Within SevenNet-0 (machine-learned potential), NbSiC₂ (P3m1, No. 156) is found to have a unit cell volume (Z = 2) of 98.75 Å³.
intermetallic NbRuCu (P6₃/mmc, No. 194) was studied in HISS+SOC, where its volume of the conventional unit cell equals 84.36 Å³ and its number of formula units Z equals 2.
the magnesium yttrium copper germanide Mg₃Y₃CuGe₂ (P6̄2m, No. 189) was studied in r2SCAN, where its unit cell volume equals 193.3 Å³, its number of formula units Z equals 1 and its volume per atom equals 21.48 Å³.
TlMnZrF7 (Cmcm) was studied in r2SCAN+U, where its unit cell volume equals 607.6 Å³, its number of formula units Z equals 4 and its volume per atom equals 15.19 Å³.
intermetallic LiPt (P6̄m2, No. 187) was studied in PBE, where its unit cell volume (2 atoms) equals 27.95 Å³.
HgZrS3 (R-3c) was studied in PET-MAD-S 1.6 (machine-learned potential), where its cell volume V (hexagonal axes) equals 681.2 Å³, its number of atoms in the cell equals 30 and its volume per atom equals 22.71 Å³.
Within r2SCAN, the strontium platinum germanide Sr₂Pt₂Ge (C2/c, No. 15) is found to have a unit cell volume (20 atoms) of 468.4 Å³.
the strontium phosphide SrP₃ (C2/m, No. 12) was studied in r2SCAN, where its volume of the unit cell (16 atoms) equals 356.5 Å³ and its volume per atom equals 22.28 Å³.
Within r2SCAN, IrBa₂O₃N (Immm, No. 71) is found to have a volume of the unit cell of 214.5 Å³, a number of atoms in the cell of 14 and a volume per atom of 15.32 Å³.
Within SevenNet-0 (machine-learned potential), Y2Sc6N (Fm-3m) is found to have a volume of the unit cell of 857.3 Å³ and a number of formula units Z of 4.
Within MACE-MPA-0 (machine-learned potential), intermetallic Ac₃La (Pm3̄m, No. 221) is found to have a volume of the conventional unit cell of 173.1 Å³ and a number of formula units Z of 1.
Within SevenNet-0+D3(BJ) (machine-learned potential), the beryllium zinc telluride BeZnTe₂ (P4̄m2, No. 115) is found to have a unit cell volume (4 atoms) of 99.01 Å³ and a volume per atom of 24.75 Å³.
the cesium beryllium arsenide Cs₄BeAs₂ (R3̄m, No. 166) was studied in PBE, where its volume of the conventional unit cell (hexagonal axes, 21 atoms) equals 932.6 Å³ and its volume per atom equals 44.41 Å³.
Zn3BeS4 (I-42m) was studied in r2SCAN, where its cell volume V equals 290.4 Å³ and its number of atoms in the cell equals 16.
GeI₂ (germanium(II) iodide) (R3̄m, No. 166) was studied in r2SCAN+rVV10, where its unit cell volume (hexagonal axes) equals 321.6 Å³ and its number of formula units Z equals 3.
the zinc scandium zirconium nitride ZnSc₂ZrN₄ (I4̄, No. 82) was studied in PBEsol0, where its volume of the conventional unit cell equals 220.3 Å³, its number of formula units Z equals 2 and its volume per atom equals 13.77 Å³.
Within PBE, body-centered cubic iridium is found to have a unit cell volume of 30.23 Å³, a number of atoms in the cell of 2 and a volume per atom of 15.11 Å³.
Within LDA, the potassium yttrium sulfide KYS₂ (R3̄m, No. 166) is found to have a cell volume (hexagonal axes) of 288.8 Å³ and a number of formula units Z of 3.
the lead cadmium sulfide PbCdS₂ (P3m1, No. 156) was studied in rev-vdW-DF2, where its unit cell volume (8 atoms) equals 203.6 Å³.
the strontium bismuth tantalum oxide Sr₂BiTaO₆ (P2₁/c, No. 14) was studied in r2SCAN, where its cell volume (Z = 2) equals 297.9 Å³.
Ca2Ni4InAs3 (P-4m2) was studied in r2SCAN, where its conventional cell volume (Z = 1) equals 168.1 Å³.
Within PBEsol, intermetallic VCr₃ (Immm, No. 71) is found to have a volume of the unit cell (Z = 2) of 92.06 Å³.
Cu2InAlSe4 (I-4) was studied in r2SCAN, where its volume of the unit cell equals 368.8 Å³, its number of formula units Z equals 2 and its volume per atom equals 23.05 Å³.
Ni6InO8 (Fm-3m) was studied in r2SCAN, where its unit-cell volume equals 711.4 Å³, its number of formula units Z equals 4 and its volume per atom equals 11.86 Å³.
Within LDA, NiAl (nickel monoaluminide) (Pmmn, No. 59) is found to have a volume of the unit cell (Z = 2) of 46.72 Å³ and a volume per atom of 11.68 Å³.
C₁₁H₁₁NO₃S (P1̄, No. 2) was studied in r2SCAN+rVV10, where its unit-cell volume (Z = 2) equals 494.6 Å³.
ZrW2O8 (P21/m) was studied in r2SCAN+rVV10, where its unit cell volume equals 298.5 Å³ and its number of formula units Z equals 2.
Na2Ni(SeO3)2 (P-3) was studied in r2SCAN+U, where its unit cell volume equals 147.0 Å³, its number of atoms in the cell equals 11 and its volume per atom equals 13.36 Å³.
the manganese aluminum germanide Mn₆AlGe (P4/mmm, No. 123) was studied in r2SCAN, where its cell volume (8 atoms) equals 108.6 Å³.
ThSiTe (I4/mmm, No. 139) was studied in r2SCAN+rVV10, where its unit cell volume equals 318.7 Å³ and its number of atoms in the cell equals 12.
the cesium sodium cadmium oxide CsNaCdO₂ (C2/m, No. 12) was studied in MACE-MPA-0 (machine-learned potential), where its unit cell volume (Z = 4) equals 401.9 Å³ and its volume per atom equals 20.10 Å³.
PtVSe₂Te₂ (P2/m, No. 10) was studied in rev-vdW-DF2, where its conventional cell volume (Z = 1) equals 141.6 Å³.